Computed values

vdW-DF-cx predicts that V2Ir5Mn (Amm2) (remark: another spin order may be lower) has a magnetic moment per formula unit of 1.73 μB.
r²SCAN gives orthorhombic Ni4 Y3 (Cmcm, #63) a total spin moment of 0.00 μB/formula unit.
r²SCAN predicts that tetragonal Br5 Co1 Cs6 Se2 (I-4m2, #119) has a net magnetic moment of 0.00 μB/formula unit.
r2SCAN+U+rVV10 predicts that ZnMn2Cl6 (Pnnm) has a total spin moment of 0.00 μB/formula unit.
r²SCAN gives cubic Al4 Ba4 Si16 Zn3 (P-43n, #218) a magnetic moment per formula unit of 0.00 μB.
r²SCAN predicts that tetragonal Nb1 Pd1 (P4/mmm, #123) has a net moment per formula unit of 0.00 μB.
r2SCAN+rVV10 predicts that orthorhombic Cu2 Li4 S3 (Fmmm, #69) has a total magnetic moment of 0.00 μB per formula unit.
r²SCAN predicts that hexagonal Ba1 Mo3 S3 (P63/m, #176) has a total spin moment per formula unit of 0.00 μB.
r²SCAN predicts that triclinic Ga1 Ni2 S2 Se1 (P1, #1) has a magnetic moment of 0.00 μB per formula unit.
r2SCAN+rVV10 predicts that monoclinic Gd2 O15 W4 (P21/c, #14) (remark: the magnetic order is undecided) has a net magnetic moment of 0.00 μB per formula unit.
PBEsol+SOC gives Heusler TaCo2Ga a total spin moment per formula unit of 1.94 μB.
r2SCAN+U gives hexagonal LuFeO3 (P63cm, #185) a total magnetic moment of 0.00 μB/formula unit.